Computed values

Calculations on LaRh2Si2 in I4/mmm with PET-OMAD-S (machine-learned potential) yield a cell volume V of 171.3 Å³ and a number of formula units Z of 2.
Calculations on monteponite (CdO) with rVV10 yield a unit cell volume (8 atoms) of 109.3 Å³ and a volume per atom of 13.66 Å³.